r2SCAN+rVV10 gives monoclinic Ba3Ag2Te4 (space group C2/m) a mean Ag Bader volume of 23.1 Å3, a mean Ba Bader volume of 28.7 Å3 and a mean Te Bader volume of 44.4 Å3.

HSE06 hybrid DFT predicts that a pair made of a zinc vacancy defect and sodium at the zinc position (VZn–NaZn) in zinc-blende ZnS (space group F-43m) (remark: Na_Zn–v_Zn can rearrange into a lower defect; shallow levels aren't counted) has a min. stable charge state of -3 e.

r2SCAN meta-GGA gives monoclinic Mg2Rh3O8 (space group C2/m) (600 K) a median velocity of phonons carrying heat along the worst-conducting direction of 2.3 km/s and a κ-weighted median phonon lifetime for transport along the least conductive direction of 7.3 ps.

r2SCAN with HSE06 band edges gives dysprosium at the lanthanum position (DyLa) in monoclinic La2SiO5 (space group P2_1/c) (reduced coordinates (0.01, 0.12, 0.23), position 4e) (remark: further charges may be stable) a ZPL energy for electron capture by the +1 charge state of 5.41 eV, a reorganization energy for electron capture by the q = +1 defect of 1.22 eV, a mean energy of the phonons coupled to electron capture by a center of charge +1 of 40 meV, a lower bound on the HR factor for electron capture at charge +1 of 30.5, a classical ΔE_b for nonradiative electron capture at charge +1 of 3.58 eV and a free-to-bound emission peak (radiative electron capture, initial q = +1) of 4.18 eV.

r2SCAN meta-GGA predicts that trigonal ordered Zr0.25Ti0.75Ta4N6(11-20) (space group P312) has a vacuum work function of 3.8 eV.

r2SCAN + spin-orbit coupling predicts that trigonal CaMg2Bi2 (space group P-3m1) (remark: The undoped crystal's own electrons and holes change the coefficient by 10 μV/K or more up to 10¹⁸ per cm³ at 600 K and up to 10¹⁹ at 900 K, and the second set's often at heavier doping and lower temperature too. Those values hang on the gap, and on giving electrons and holes the same relaxation time. r2SCAN usually makes a gap too narrow. HSE06 gives these bands a gap of 0.51 eV) has a σ/τ (undoped, 300 K) of 0.00012 ×10¹⁸ per Ω m s, a σ/τ (undoped, 600 K) of 0.045 ×10¹⁸ per Ω m s and a σ/τ (undoped, 900 K) of 0.44 ×10¹⁸ per Ω m s.

r2SCAN+rVV10 with HSE06 band edges predicts that an antimony vacancy defect (VSb) in trigonal BaMg2Sb2 (space group P-3m1) (remark: further charges may be stable) has an emission linewidth at 300 K for electron capture by the +2 charge state of 0.32 eV.

r2SCAN+U gives monoclinic LaGd3Cr4O12 (space group Pm) a spontaneous magnetization of 0.36 T.

r2SCAN meta-GGA gives Pd5TlSb (space group P4/mmm) a Re ε_r at 633 nm wavelength of -14 and an imaginary part of the dielectric function at 633 nm of 23.

r2SCAN+U gives Sr3NiRu2O9 (space group P-3m1) a per-atom electron population of the occupied Ni(3d) states of 8.1, an occupied Ni 3d band centre relative to the VBM of -3.38 eV, a per-atom electron population of the occupied Ru(4d) states of 5.6, an occupied Ru 4d band centre relative to the VBM of -4.52 eV, a per-atom electron population of the occupied O(2p) states of 5.1 and an occupied O 2p band centre relative to the VBM of -3.09 eV.

r2SCAN meta-GGA gives K2Zr(IO3)6 (space group R-3) (at 600 K) a κ_L along a in a single 100 nm grain of 0.90 W m-1 K-1, a lattice thermal conductivity along the b axis within a single 100 nm grain of 0.90 W m-1 K-1 and a c-axis κ_ph within one 100 nm crystallite of 0.85 W m-1 K-1.

r2SCAN meta-GGA gives tetragonal NiCo2In3 (space group P4/mmm) (remark: doubtful) a second-order elastic constant C44 of 76.93 GPa, a ν (Hill average) of 0.303, a polycrystalline longitudinal elastic wave velocity v_l of 4.675 km/s, a S-wave velocity of the polycrystalline material of 2.487 km/s and a Debye temperature Θ_D from the average sound velocity of 334.8 K.

HSE06 hybrid DFT gives the (110) surface of MgY3Ir2 (space group P4/mmm) (9.8 Å film) a vacuum work function of 3.4 eV.

r2SCAN meta-GGA gives orthorhombic RbEr2Cu3S5 (space group Cmcm) an electron effective mass along a of 0.30 m_0, an electron effective mass along [001] of 1.8 m_0 and a m_e* along b of 1.8 m_0.

r2SCAN meta-GGA predicts that rhombohedral LaY3Hf4O14 (space group R-3m) (-1% (0001) biaxial strain) has an average electron effective mass of 0.69 m_0.

r2SCAN meta-GGA predicts that hexagonal Sc6OsTe2 (space group P-62m) has a Re ε_r at 633 nm wavelength of -3.8 and an imaginary part of the dielectric function at 633 nm of 14.

PET-OMat-S (machine-learned potential) predicts that cubic ZnPd2In (space group Fm-3m) has a ΔH_f of -0.5 eV atom⁻¹.

r2SCAN meta-GGA gives Mg3ZnS4 (space group Pmn21) (temperature: 300) a κ_L along the highest-κ direction at 300 K (r2SCAN, BTE) of 14.48 W m-1 K-1, an isotropic average of the lattice thermal conductivity tensor at 300 K without isotopic disorder (phonon Boltzmann equation, r2SCAN meta-GGA) of 14.51 W m-1 K-1, a fractional four-phonon contribution to the inverse lifetime of heat-carrying phonons at 300 K from Boltzmann transport theory at the r2SCAN level of 9.3 %, a phonon mean-free-path at a normalised accumulated thermal conductivity of 0.5 at 300 K (Peierls–Boltzmann equation, r²SCAN) of 96.5 nm, a κ_ph,a (300 K, r2SCAN BTE) of 14.29 W m-1 K-1 and a lattice thermal conductivity along the b axis at 300 K (BTE, r2SCAN) of 12.79 W m-1 K-1.

r2SCAN+rVV10 predicts that Ba2AuTeSe5 (space group Cmc21) has a computed band gap of 0.0 eV.

r2SCAN+rVV10 gives monoclinic K3BP2(11-1) (space group C2/c) (K termination above P) a displacement of surface potassium atoms away from the middle of the slab of -0.30 Å.

r2SCAN meta-GGA predicts that tetragonal PtS (space group P4_2/mmc) (under +2.25% shear between [110] and [001]) has an average nearest-neighbour interatomic distance of 2.320 Å, a shortest Pt–X distance (X in the first shell) of 2.320 Å and a distance from platinum to the furthest atom in its first coordination sphere of 2.324 Å.

r2SCAN meta-GGA predicts that monoclinic Mo3Si4Ge2 (space group C2) has a maximum zone-centre phonon frequency ω_max of the modelled cell of 398.8 cm-1 and an alloy formation enthalpy from the P6222 parent compounds MoSi2 and MoGe2 of 27.21 meV/atom.

r2SCAN+rVV10 predicts that AgCuIn2Se4 (space group I-42m) has a main component V_zz of the EFG tensor at Ag of 0.26 ×10²¹ V/m², a (V_xx − V_yy)/V_zz at the Ag site of 0.00, a main component V_zz of the EFG tensor at Cu of -1.65 ×10²¹ V/m², a (V_xx − V_yy)/V_zz at the Cu site of 0.00, a magnitude of C_Q(Cu) of 8.76 MHz and a highest Cu NQR frequency of 4.38 MHz.

r2SCAN meta-GGA gives TiAg3Zn4 (space group P4/mmm) a Fermi-level DOS projected onto Ti 3d orbitals (per eV per Ti atom) of 0.94, a Fermi-level DOS projected onto Ag 4d orbitals (per eV per Ag atom) of 0.035 and a Fermi-level DOS projected onto Zn 3d orbitals (per eV per Zn atom) of 0.008.